Simulation summary

Calculations on Fe3O4 (triiron tetraoxide) (Imma, No. 74) with spin-polarised G0W0 from HSE06 (with PBEsol+U's spin-orbit coupling added) yield an exchange splitting of the conduction band minimum from G0W0 on top of HSE06 including spin-orbit coupling of 0.96 eV and an energy of the lowest unoccupied d state above the CBM (G0W0 on HSE06, with SOC) of 0.00 eV.
Calculations on a (110)-oriented surface of Cs2TiF6 (cesium hexafluorotitanate(IV)) (Fm-3m, No. 225) (9.5 Å slab) with optB88-vdW (remark: doubtful: it includes the strain energy of another functional's geometry) yield an E_surf of 0.3 J/m^2.
Calculations on the point defect N_As in WZ aluminium arsenide with r2SCAN with HSE06 band edges yield a (-/0) charge transition level above the VBM of 2.35 eV and a (-/0) charge transition level below the CBM of 0.05 eV.
With HSE06+SOC, we obtain for the Si0.9375Ge0.0625/Si0.375Ge0.625 heterojunction, strained to Si0.9375Ge0.0625 (001) a conduction band discontinuity ΔEc (positive if higher in Si0.375Ge0.625) of 0.217 eV, a valence band discontinuity ΔEv (positive if higher in Si0.9375Ge0.0625) of -0.589 eV, a calculated band gap of Si0.9375Ge0.0625 of 1.094 eV and a calculated band gap of Si0.375Ge0.625 of 0.722 eV.
With r2SCAN+rVV10 shifted to the HSE06 gap, we obtain for Fr2SeBr4 (I4/mmm, No. 139) a n(E ⊥ c) at 589 nm of 2.18 and a refractive index along the c axis at 589 nm of 1.67.
With DFT-r2SCAN, we obtain for Sr3Al2SnGe (Imm2, No. 44) a cell volume per atom of 30 A^3/atom.
With DFT-r2SCAN, we obtain for TiNbCo (Cmcm, No. 63) a n(Ti 3d) per atom summed over filled states of 2.8, an EF-referenced center of mass of the occupied Ti 3d partial DOS of -1.87 eV, a n(Nb 4d) per atom summed over filled states of 4.4, an EF-referenced center of mass of the occupied Nb 4d partial DOS of -2.32 eV, a n(Co 3d) per atom summed over filled states of 7.7 and an EF-referenced center of mass of the occupied Co 3d partial DOS of -2.71 eV.
Experimentally, LuH2 (Fm-3m) has a formation enthalpy of -0.716 eV/atom (from dissociation pressures). Calculations on fluorite-type lutetium dihydride with B3LYP yield an E_form of -0.7 eV atom⁻¹.
Calculations on Tl3TmSc2Se6 (C2/m) with r2SCAN+rVV10 yield an electron effective mass me* along the a direction of 0.81 m_0, an electron effective mass along b of 0.83 m_0 and an effective mass of electrons along the ab-plane normal of 5.3 m_0.
With SevenNet-l3i5 (machine-learned potential), we obtain for PtPdGeSi (Pm) an arithmetic mean of the Voigt and Reuss shear moduli of 28.73 GPa, a VRH Young's modulus of 80.70 GPa, a Hill-averaged Poisson ratio of 0.404, a longitudinal sound velocity vl (polycrystalline) of 4.151 km s⁻¹, a shear sound speed (polycrystalline) of 1.664 km s⁻¹ and a Debye temperature from elastic constants of 222.2 K.
Calculations on BaZnOSe (Cmcm, No. 63) with DFT-r2SCAN yield a m*_DOS (electrons) of 0.31 m_0, a CB effective density of states at 300 K of 4.4e+18 cm^-3, an energy separation between the two lowest conduction bands of 0.92 eV, a hole mass of 0.75 m_0, a valence-band density-of-states effective mass of 0.94 m_0 and a valence band effective density of states Nv at 300 K of 2.3e+19 cm^-3.
With DFT-r2SCAN, we obtain for PrFe2Si2 (I4/mmm, No. 139) a ⟨V_Bader⟩(Pr) of 19.0 Å3, a ⟨V_Bader⟩(Fe) of 13.7 Å3 and a ⟨V_Bader⟩(Si) of 18.7 Å3.